First-principles data

When Mg$_{3}$IrO$_{6}$ (R3, no. 146) is calculated with r²SCAN, the unit cell volume (hexagonal axes) is 313.2 Å³, the number of formula units Z is 3 and the volume per atom is 10.44 Å³.
We ran PET-MAD-S 1.6 (machine-learned potential) on Mg$_{6}$Y$_{6}$Rh$_{2}$Ag$_{2}$ZnAu (P-6, no. 174) and found that its unit cell volume is 405.2 Å³ and its number of formula units Z is 1.
We ran HSE on Mn$_{2}$Mg$_{5}$Ga (Pbam, no. 55) and found that its unit cell volume (Z = 2) is 319.9 Å³.
We ran PET-OMat-S (machine-learned potential) on Mn3Co4Ge (Cmmm) and found that its unit cell volume is 187.0 Å³ and its number of formula units Z is 2.
When Tb$_{2}$Te$_{2}$Se (Pnma, no. 62) is calculated with r²SCAN+rVV10, the unit cell volume (Z = 4) is 577.6 Å³ and the volume per atom is 28.88 Å³.
We ran r²SCAN on Mn3FeSb4 (P-3m1) and found that its unit cell volume (Z = 1) is 168.5 Å³.
When CuNb$_{2}$Se$_{6}$ (C2/m, no. 12) is calculated with r²SCAN+D3(BJ)-ATM, the unit cell volume (18 atoms) is 400.2 Å³.
When Rb$_{2}$AgNbO$_{4}$ (I-42m, no. 121) is calculated with SevenNet-l3i5+D3(BJ) (machine-learned potential), the unit cell volume is 330.6 Å³ and the number of atoms in the cell is 16.
When CrBiO$_{3}$ (Pm-3m, no. 221) is calculated with r²SCAN (remark: not the ground state), the unit cell volume is 57.47 Å³, the number of atoms in the cell is 5 and the volume per atom is 11.49 Å³.
We ran r²SCAN+rVV10 on LaScSbF (I4/mmm, no. 139) and found that its unit cell volume is 360.2 Å³ and its number of formula units Z is 4.
When LaNi$_{2}$In (R-3m, no. 166) is calculated with r²SCAN, the unit cell volume (hexagonal axes, 12 atoms) is 241.6 Å³.
We ran SevenNet-0 (machine-learned potential) on ZrTa$_{2}$C$_{3}$ (I4/mmm, no. 139) and found that its unit cell volume is 141.8 Å³, its number of atoms in the cell is 12 and its volume per atom is 11.82 Å³.
When ScRh$_{3}$ (Pm-3m, no. 221) is calculated with r²SCAN, the unit cell volume (Z = 1) is 59.16 Å³.
We ran MACE-MPA-0 (machine-learned potential) on Ti2InAl (I-4m2) and found that its unit cell volume is 141.8 Å³, its number of formula units Z is 2 and its volume per atom is 17.72 Å³.
We ran r²SCAN+rVV10 on H$_{2}$Se$_{4}$O$_{9}$ (P-1, no. 2) and found that its unit cell volume (30 atoms) is 412.5 Å³.
When GdIr$_{4}$B (Cmmm, no. 65) is calculated with r²SCAN, the unit cell volume is 367.2 Å³ and the number of formula units Z is 4.
When germanium-II is calculated with GFN1-xTB (tight binding), the unit cell volume (4 atoms) is 76.82 Å³.
When NbV$_{2}$C (Cmcm, no. 63) is calculated with r²SCAN, the unit cell volume (16 atoms) is 189.5 Å³ and the volume per atom is 11.84 Å³.
When ordered CuIn$_{0.5}$Ga$_{0.5}$Se$_{2}$ (I-42m, no. 121) is calculated with PET-OMat-S (machine-learned potential), the unit cell volume is 382.6 Å³, the number of atoms in the cell is 16 and the volume per atom is 23.91 Å³.
When CdPaCl6 (R-3) is calculated with r²SCAN+rVV10, the unit cell volume (hexagonal axes) is 652.1 Å³, the number of atoms in the cell is 24 and the volume per atom is 27.17 Å³.
When B1 scandium phosphide is calculated with r²SCAN, the unit cell volume is 150.9 Å³, the number of formula units Z is 4 and the volume per atom is 18.86 Å³.
We ran rev-vdW-DF2 on AlBN2 (Aem2) and found that its unit cell volume is 162.0 Å³, its number of formula units Z is 4 and its volume per atom is 10.12 Å³.
We ran GGA-PBEsol on Zn$_{2}$SnGeAs$_{4}$ (Ama2, no. 40) and found that its unit cell volume is 763.2 Å³, its number of formula units Z is 4 and its volume per atom is 23.85 Å³.
When Ga$_{3}$As$_{2}$P (P3m1, no. 156) is calculated with LDA, the unit cell volume is 127.2 Å³, the number of atoms in the cell is 6 and the volume per atom is 21.20 Å³.